Computed values

| Formula | Symmetry | Functional | Result |
|---|---|---|---|
| AlTaO$_{4}$ | Cmc2$_{1}$ | MACE-MPA-0 (machine-learned potential) | volume of the unit cell 293.9 Å³; number of formula units Z 4 |
| VMo$_{2}$W$_{3}$ | P4/mmm | MACE-MPA-0 (machine-learned potential) | volume of the unit cell (Z = 1) 93.03 Å³; volume per atom 15.50 Å³ |
| NiOsCu2Al6 | P3m1 | r2SCAN meta-GGA | volume of the unit cell (10 atoms) 147.2 Å³ |
| Mn6InGa3Al2 | Cm | GGA-PBEsol | volume of the unit cell 320.9 Å³; number of formula units Z 2 |
| LaCuPdAu | Pmmm | GGA-PBEsol | volume of the unit cell 76.52 Å³; number of formula units Z 1 |
| GaIn3P3As | Pm | r2SCAN meta-GGA | volume of the unit cell (8 atoms) 199.8 Å³ |
| BaHgS2 | R-3m | r2SCAN meta-GGA | volume of the unit cell (hexagonal axes) 468.4 Å³; number of atoms in the cell 12; volume per atom 39.03 Å³ |
| LuTc2 | P63/mmc | r²SCAN+rVV10 | volume of the unit cell (12 atoms) 209.4 Å³ |